First-principles data

HSEsol+SOC gives Pt(Sn) in D019 SnTi3 [P6_3/mmc] (1/6 substitution) a density of states within about 0.4 eV of the Fermi level of 0.709 states/eV per atom.
r2SCAN with the coupling to phonons predicts that Ru2B3 [P63/mmc] has a Sommerfeld coefficient γ in r2SCAN, with any correction for spin-orbit coupling of 2.45 mJ/(mol K²).
r²SCAN predicts that CaPt3Ga4 intermetallic [P4/mmm] has an elastic constant (C11) of 133 GPa, an elastic constant (C12) of 95.4 GPa, an elastic constant (C13) of 115 GPa, an elastic constant (C33) of 158 GPa, an elastic constant (C44) of 23.9 GPa and an elastic constant (C66) of 18.6 GPa.
r²SCAN gives Na3PdCr2Se6 [C2/m] an energy above hull of 44 meV/atom, a cohesive energy of 3.39 eV/atom and a density of 4.98 g/cm³.
r2SCAN+rVV10 shifted to the HSE06 gap gives silver hafnium selenide (Ag4HfSe4) [I-42m] a refractive index at 589 nm (across c) of 2.83 and a refractive index at 589 nm (along c) of 2.80.
r2SCAN+rVV10 predicts that CsCuHfSeTe2 [P2_1/m] has a mean Bader basin volume (Cs) of 37.6 Å³, a mean Bader basin volume (Cu) of 15.1 Å³, a mean Bader basin volume (Hf) of 14.1 Å³, a mean Bader basin volume (Te) of 41.0 Å³ and a mean Bader basin volume (Se) of 31.6 Å³.
HSE12 gives zirconium platinum silicide (Zr4PtSi) [P4/mcc] a density of states within about 0.4 eV of the Fermi level of 0.656 states/eV per atom.
r2SCAN+rVV10 gives Ru(0001) on KTaO3(110) (cubic perovskite structure) (remark: this method failed a lab check: a work of adhesion's change between two substrates) a work of separation of 1.24 J/m², a work of adhesion (at most twice the metal's surface energy) of 1.24 J/m² and a contact angle of 128 degrees.
EAM (force field) predicts that Cu7Ag intermetallic [Fm-3m] has a lowest optical phonon at the zone centre (negative if imaginary) of 56.39 cm⁻¹.
r²SCAN predicts that sodium lithium zinc hydride (NaLiZnH4) [Cmcm] has a distance to the next valence band of 0.00 eV.
r²SCAN predicts that CdN2Si [Pna2_1] (temp. 300 K) has a lattice thermal conductivity of 27 W/(m K), an isotopically pure lattice thermal conductivity of 28 W/(m K), a lattice thermal conductivity in 100 nm grains of 7.5 W/(m K), a lattice thermal diffusivity of 11 mm²/s, an isochoric heat capacity of 2.32 MJ/(m³ K) and a heat capacity weighted anharmonic linewidth percent of frequency of 0.85.
r²SCAN gives silver vanadium sulfide (AgV2S4) [C2/m] a mean spins with what they induce (V) of 1.5 μB.
r2SCAN+SOC gives conduction-band electrons in silver cadmium oxide (Ag2CdO4) [I4_1/amd] (remark: The undoped crystal's own electrons and holes change the coefficient by 10 μV/K or more up to 10¹⁸ per cm³ at 600 K and up to 10¹⁹ at 900 K, and the second set's often at heavier doping and lower temperature too. Those values hang on the gap, and on giving electrons and holes the same relaxation time. r2SCAN usually makes a gap too narrow. HSE06 gives these bands a gap of 1.99 eV) a highest power factor over relaxation time (300 K) of 18 ×10¹⁰ W/(m K² s), a highest power factor over relaxation time (600 K) of 40 ×10¹⁰ W/(m K² s) and a highest power factor over relaxation time (900 K) of 67 ×10¹⁰ W/(m K² s).
GGA-PBEsol predicts that WCo3 [I4/mmm] has a lattice constant a of 3.565 Å, a lattice constant c of 7.113 Å, a density of 13.24 g/cm³, a mean distance to the nearest neighbour of 2.518 Å and a mean distance from W to its 12 nearest neighbours of 2.519 Å.
r2SCAN+rVV10 gives Ba2HoInSe5 [Cmc21] an electrons per atom (filled shells, Se 4p) of 4.9 and a band centre from the valence band top (filled shells, Se 4p) of -1.61 eV.
r²SCAN predicts that niobium nickel arsenide (NbNi7As2) [I4/mmm] has a resistivity times mean free path along worst axis of 54.1 ×10⁻¹⁶ Ω m² and a spin polarisation of current of 21 %.
r²SCAN gives ordered TaW0.25Mo0.75 [Pmmm] a mean Bader charge (Ta) of 0.60 e, a mean Bader charge (W) of -0.78 e and a mean Bader charge (Mo) of -0.54 e.
r2SCAN+U gives copper iron molybdenum oxide (Cu2Fe2Mo3O12) [Pbcn] a density of 4.11 g/cm³ and an energy above competing phases of 52 meV/atom.
r²SCAN gives scandium zirconium manganese antimonide (Sc3Zr3MnSb2) [P-62m] (remark: metallic, and in good metals electrons carry most of the heat) a bulk over shear modulus of 2.02, a longitudinal sound speed of 4.74 km/s, a transverse sound speed of 2.59 km/s, a mean sound speed of 2.89 km/s, a Debye temperature of 304 K and a minimum lattice thermal conductivity of 0.69 W/(m K).
EAM (force field) gives NiAg8 intermetallic [I4/mmm] a shear modulus (Hill average) of 35.09 GPa, a Young's modulus (Hill average) of 95.27 GPa, an elastic constant C11 of 168.7 GPa, an elastic constant C12 of 65.86 GPa, an elastic constant C13 of 99.30 GPa and an elastic constant C33 of 137.4 GPa.
r2SCAN+rVV10 gives GaI3 (gallium(III) iodide) [P2_1/c] an electrons per atom (filled shells, Ga 4s) of 1.1, a band centre from the valence band top (filled shells, Ga 4s) of -6.80 eV, an electrons per atom (filled shells, Ga 4p) of 1.8, an electrons per atom (filled shells, I 5p) of 5.1 and a band centre from the valence band top (filled shells, I 5p) of -1.53 eV.
r²SCAN predicts that calcium protactinium neptunium nitride (Ca3PaNp2N6) [C2/m] has a formation energy of -1.6 eV/atom.
r²SCAN predicts that ErPdSn intermetallic [Pnma] has a volume of 22 Å³/atom.
r²SCAN gives Zr2MoAl3 intermetallic [R-3m] a permittivity at 633 nm (ε1) of -1.4 and a permittivity at 633 nm (ε2) of 20.
r2SCAN+DMFT at 600 K with a fixed double counting gives chromium tantalum molybdenum telluride (CrTaMo4Te6) [Pm] (double counting: fixed, bands: r2scan, kelvin: 600) a magnetic ions' share of the states at the poorer edge of the gap by DMFT, taken as 0 if there is no gap or a wide band sets it of 0.00 %.
r2SCAN+U gives barium chromium oxide (Ba3Cr2O6) [R-3c] a mean Bader charge (Ba) of 1.53 e, a mean Bader charge (Cr) of 1.77 e and a mean Bader charge (O) of -1.36 e.
HSE06+SOC gives free holes in magnesium cadmium oxide (Mg2CdO3) [Cc] a highest power factor over relaxation time (300 K) of 12 ×10¹⁰ W/(m K² s), a highest power factor over relaxation time (600 K) of 18 ×10¹⁰ W/(m K² s) and a highest power factor over relaxation time (900 K) of 21 ×10¹⁰ W/(m K² s).
r²SCAN predicts that As2BaGa2O7 [R32] (remark: signs depend on the cell's orientation) has a piezoelectric strain coefficient (d11) of -3.6 pC/N and a piezoelectric strain coefficient (d14) of -0.6 pC/N.
r²SCAN predicts that BaCaPt intermetallic [P4/nmm] has a bulk modulus of 36 GPa.
HSE06 gives a (1 0 0)-oriented ordered GaP0.2Sb0.8 surface [Imm2] (6.3 Å thick) a theoretical band gap of 0.6 eV.
HSE06 predicts that SnCl4·8H2O [C2/c] has a theoretical least direct gap of 5.12 eV, a theoretical band gap with spin-orbit coupling of 5.03 eV and a theoretical least direct gap with spin-orbit coupling of 5.11 eV.
r2SCAN+rVV10 with HSE06 band edges predicts that V(Cd) in Cd2P3SbSn2 [C2] (growth conditions most conducive to defect formation) (remark: further charges may be stable) has a formation energy with Fermi level at valence band top (charge +2) of 2.07 eV, a formation energy with Fermi level at valence band top (charge +1) of 1.80 eV, a formation energy with Fermi level at valence band top (charge 0) of 1.74 eV, a formation energy with Fermi level at valence band top (charge -1) of 2.59 eV and a formation energy with Fermi level at valence band top (charge -2) of 2.89 eV.